* LaNiAl4Ge2 (R-3m): r²SCAN reflectivity at 450 nm 47 %, reflectivity at 550 nm 50 %, reflectivity at 633 nm 50 %, reflectivity at 650 nm 49 %